Computed values

DFT (r2SCAN) predicts that Ca2CoSn8 intermetallic (P4/mmm) has a Ca 3d partial density of states at the Fermi level per eV per Ca atom of 0.19, a Co 3d partial density of states at the Fermi level per eV per Co atom of 0.63, a Sn 5s partial density of states at the Fermi level per eV per Sn atom of 0.056 and a Sn 5p partial density of states at the Fermi level per eV per Sn atom of 0.24.
DFT (r2SCAN) gives Zr2TcCo intermetallic (Fm-3m) a net spin moment of 0.0 Bohr magnetons per atom.
DFT (r2SCAN) gives YSO (Pnma) a mean onsite force constant of the yttrium atoms of 245 N/m, a mean onsite force constant of the silicon atoms of 539 N/m and a mean onsite force constant of the oxygen atoms of 245 N/m.
DFT (r2SCAN) predicts that Sc5Co2Ag intermetallic (I4/mcm) has a Co magnetic moment of 0.66 μ_B.
r²SCAN+rVV10 predicts that the tin bismuth arsenide Sn2BiAs (R-3m) has a CIELAB lightness of 94, an a* of 0.00, a CIELAB b* of 1 and a C* value in CIELAB color space of 1.
DFT (r2SCAN) gives a random alloy of Zn0.933Sn0.067S (F-43m) (remark: The cell didn't keep the structure that is given, since its atoms moved up to 1.4 Å from their sites and the atoms of one kind of site moved 0.31 Å together, so its values are those of a distorted form) an enthalpy of mixing of 19.1 meV/atom, an interaction parameter Ω of 0.613 eV per shared site, a density of 4.17 g/cc and a deviation from Vegard's law, (V − V_Vegard)/V_Vegard of -1.2 %.
DFT (r2SCAN) gives Sr2RuIrSi2 (P-4m2) a DOS(EF) (with SOC) of 0.42 per eV per atom.
AM05 gives SrO6Br2 (C2/c) an enthalpy of formation of -0.8 eV atom⁻¹.